Computed values

* intermetallic VCo$_2$Ni (R$\bar{3}$m, #166), (0001) facet: DFT (r2SCAN) (remark: on the VNi3 side of (0001), next to Ni and V) r2SCAN energy of H$_2$S fragments coadsorbed on neighboring sites -2.06 eV